Simulation summary

We ran DFT-r2SCAN on orthorhombic V2MoAl in Ama2, #40 and found that its elastic constant (C44) is 97.6 GPa, its elastic constant (C55) is 63.3 GPa and its elastic constant (C66) is 65.7 GPa.
When monoclinic Zr3ON in C2/m, #12 is calculated with DFT-r2SCAN, the phonon-limited resistivity at 300 K is 64 μΩ cm.